Calculated properties

Calculations on a S atom occupying an O lattice site (SO) (next to 4 Eu) in europium stannate (Eu2Sn2O7) (space group Fd-3m, no. 227) (1/28 substitution) with HSE yield a net magnetic moment of the simulation cell (spin only) of 48 Bohr magnetons and a maximum local spin moment of 5.963 Bohr magnetons.

Calculations on a Cd atom occupying a Li lattice site (CdLi) in LiHFeAsO5 (space group P-1, no. 2) (1/4 substitution) with r2SCAN+rVV10 (remark: not the ground state) yield a net magnetic moment of the simulation cell (spin only) of 19 Bohr magnetons and a maximum local spin moment of 4.006 Bohr magnetons.

Calculations on a Rb atom occupying a Sr lattice site (RbSr) in SrGe2O5 (space group C2/c, no. 15) (1/4 substitution) with PBEsol+SOC yield a net magnetic moment of the simulation cell (spin only) of 0.998 Bohr magnetons, a maximum local spin moment of 0.488 Bohr magnetons and a maximum on-site orbital magnetic moment (absolute value) of 0.002 Bohr magnetons.

Calculations on a N atom occupying an O lattice site (NO) in NiAg2O2 (space group R-3m, no. 166) (x_N = 25%) with HSE yield a net magnetic moment of the simulation cell (spin only) of 0.950 Bohr magnetons and a maximum local spin moment of 1.080 Bohr magnetons.

With DFT-LDA, we obtain for a neutral Cd vacancy (site 2 of 3) in MgCd5Te6 (space group P-4m2) (24-atom cell) (remark: doubtful) a net magnetic moment of the simulation cell (spin only) of 0.287 Bohr magnetons and a maximum local spin moment of 0.068 Bohr magnetons.

With BEEF-vdW, we obtain for a P atom occupying an O lattice site (PO) in Cu2BaO2 (space group I4_1/amd, no. 141) (1/12 substitution) a net magnetic moment of the simulation cell (spin only) of 1.003 Bohr magnetons and a maximum local spin moment of 0.200 Bohr magnetons.

With HSE, we obtain for neutral antisite Br on the Bi sublattice (BrBi) in Bi2SmO4Br (space group P4/mmm, no. 123) (32-atom simulation cell) a net magnetic moment of the simulation cell (spin only) of 20 Bohr magnetons and a maximum local spin moment of 4.918 Bohr magnetons.

With HSE06+D3(BJ), we obtain for a Mn atom occupying a Te lattice site (MnTe) in InSiTe3 (space group P-31m, no. 162) (1/18 substitution) a net magnetic moment of the simulation cell (spin only) of 3 Bohr magnetons and a maximum local spin moment of 4.218 Bohr magnetons.

With r2SCAN+rVV10, we obtain for Co substituting for Si (next to 4 Si) in SiSn (space group I-4) (1 in 15) a net magnetic moment of the simulation cell (spin only) of 1 Bohr magnetons and a maximum local spin moment of 0.958 Bohr magnetons.

With r2SCAN+rVV10, we obtain for an Al atom occupying a Sn lattice site (AlSn) in BiSnRb (space group P6_3mc, no. 186) (1/8 substitution) (remark: doubtful: the moment doesn't fit the electron count, so bands are partly filled on this k-mesh) a net magnetic moment of the simulation cell (spin only) of 0.778 Bohr magnetons and a maximum local spin moment of 0.185 Bohr magnetons.

With r²SCAN, we obtain for an In atom occupying a Mg lattice site (InMg) (site 2 of 2) in Sn5ZnMg2O8 (space group Pmm2, no. 25) (1/4 substitution) (remark: doubtful) a net magnetic moment of the simulation cell (spin only) of 0.000 Bohr magnetons and a maximum local spin moment of 0.000 Bohr magnetons.

Calculations on an Al atom occupying a Ta lattice site (AlTa) in wolframite-type scandium orthotantalate (1/4 substitution) with AK13 yield a net magnetic moment of the simulation cell (spin only) of 2 Bohr magnetons and a maximum local spin moment of 0.725 Bohr magnetons.

Calculations on a N atom occupying an O lattice site (NO) (site 6 of 6) in TiHfPb2O6 (space group P-1, no. 2) (1/24 substitution) with LMBJ yield a net magnetic moment of the simulation cell (spin only) of 1 Bohr magnetons and a maximum local spin moment of 0.570 Bohr magnetons.

Calculations on Fe substituting for Ga (site 2 of 5) in Ga5Al3N7P (space group P3m1) (6.67% Fe) with GGA-PBEsol (remark: doubtful: the moment doesn't fit the electron count, so bands are partly filled on this k-mesh) yield a net magnetic moment of the simulation cell (spin only) of 4.208 Bohr magnetons and a maximum local spin moment of 3.378 Bohr magnetons.

With TASK, we obtain for a Hg atom occupying an Al lattice site (HgAl) in Al2BeSiN4 (space group I-42m, no. 121) (1/16 substitution) a net magnetic moment of the simulation cell (spin only) of 0.996 Bohr magnetons and a maximum local spin moment of 0.124 Bohr magnetons.

Calculations on a Mn atom occupying a Ta lattice site (MnTa) in trirutile nickel tantalate (1/8 substitution) with r2SCAN-L (remark: doubtful) yield a net magnetic moment of the simulation cell (spin only) of 10 Bohr magnetons.

With GGA-PBEsol, we obtain for a Zn atom occupying a Si lattice site (ZnSi) in thortveitite-type scandium pyrosilicate (1/8 substitution) a net magnetic moment of the simulation cell (spin only) of 2 Bohr magnetons and a maximum local spin moment of 0.358 Bohr magnetons.

With DFT-LDA, we obtain for a Cd atom occupying a Li lattice site (CdLi) (site 3 of 3) in NbLi2O3 (space group C2/m, no. 12) (1/12 substitution) (remark: doubtful) a net magnetic moment of the simulation cell (spin only) of 0.004 Bohr magnetons and a maximum local spin moment of 0.001 Bohr magnetons.

Calculations on P substituting for Si in a sheet of SiC (4.17% P) with TASK yield a net magnetic moment of the simulation cell (spin only) of 1 Bohr magnetons and a maximum local spin moment of 0.257 Bohr magnetons.

Calculations on a Ga atom occupying a Si lattice site (GaSi) in Sr2LiSiO4F (space group P2_1/m, no. 11) (1/4 substitution) with r²SCAN (remark: doubtful) yield a net magnetic moment of the simulation cell (spin only) of 1 Bohr magnetons and a maximum local spin moment of 0.428 Bohr magnetons.

With mBJ, we obtain for a neutral N-site vacancy (VN) (site 4 of 4) in SiGe3N4O2 (space group P1, no. 1) (30-atom simulation cell) a net magnetic moment of the simulation cell (spin only) of 1 Bohr magnetons and a maximum local spin moment of 0.274 Bohr magnetons.

Calculations on a neutral I vacancy (5-fold site) in vacancy-ordered double perovskite Rb2TeI6 (space group P4/mnc) (36-atom cell) with GGA-PBEsol yield a net magnetic moment of the simulation cell (spin only) of 1 Bohr magnetons and a maximum local spin moment of 0.354 Bohr magnetons.

With r²SCAN, we obtain for neutral antisite Ca on the In sublattice (CaIn) (site 1 of 2) in PbIn2CaBr6 (space group R3, no. 146) (30-atom simulation cell) a net magnetic moment of the simulation cell (spin only) of 1 Bohr magnetons and a maximum local spin moment of 0.221 Bohr magnetons.

With r²SCAN, we obtain for N substituting for O (next to 1 Ti) in K2Ti2O5 (space group C2/m) (1 in 20) a net magnetic moment of the simulation cell (spin only) of 1 Bohr magnetons and a maximum local spin moment of 0.640 Bohr magnetons.

Calculations on an In atom occupying a Sr lattice site (InSr) in cubic perovskite strontium titanium trioxide (1/8 substitution) with TASK yield a net magnetic moment of the simulation cell (spin only) of 1 Bohr magnetons and a maximum local spin moment of 0.511 Bohr magnetons.

Calculations on a neutral V vacancy (5-fold site) in VNbO4 (space group Cm) (36-atom cell) with HISS yield a net magnetic moment of the simulation cell (spin only) of 7 Bohr magnetons and a maximum local spin moment of 1.518 Bohr magnetons.

Calculations on a N atom occupying an O lattice site (NO) (site 7 of 8) in TiZrHf2O8 (space group Pm, no. 6) (x_N = 6.25%) with AM05 yield a net magnetic moment of the simulation cell (spin only) of 1 Bohr magnetons and a maximum local spin moment of 0.523 Bohr magnetons.

Calculations on a Ga atom occupying a W lattice site (GaW) in zinc tungsten oxide (ZnWO4) (space group P2/c, no. 13) (1/4 substitution) with AM05 yield a net magnetic moment of the simulation cell (spin only) of 3 Bohr magnetons and a maximum local spin moment of 0.776 Bohr magnetons.

Calculations on a Pb atom occupying a S lattice site (PbS) (site 3 of 3) in titanium trisulphide (TiS3) (space group P2_1/m, no. 11) (1/24 substitution) with rVV10 (remark: doubtful: the moment doesn't fit the electron count, so bands are partly filled on this k-mesh) yield a net magnetic moment of the simulation cell (spin only) of 1.824 Bohr magnetons and a maximum local spin moment of 0.335 Bohr magnetons.

With GGA-PBEsol, we obtain for a neutral Lu-site vacancy (VLu) in LuLiRb2Cl6 (space group Fm-3m, no. 225) (40-atom simulation cell) a net magnetic moment of the simulation cell (spin only) of 1 Bohr magnetons and a maximum local spin moment of 0.202 Bohr magnetons.

Calculations on a Si atom occupying a Se lattice site (SiSe) (site 1 of 3) in Ag3PSe4 (space group Pmn2_1, no. 31) (x_Si = 12.5%) with optB86b-vdW (remark: doubtful) yield a net magnetic moment of the simulation cell (spin only) of 0.250 Bohr magnetons and a maximum local spin moment of 0.045 Bohr magnetons.

Calculations on a Si atom occupying an As lattice site (SiAs) (site 3 of 3) in In4PAs3 (space group P222_1, no. 17) (1/12 substitution) with r²SCAN (remark: doubtful) yield a net magnetic moment of the simulation cell (spin only) of 0.222 Bohr magnetons and a maximum local spin moment of 0.059 Bohr magnetons.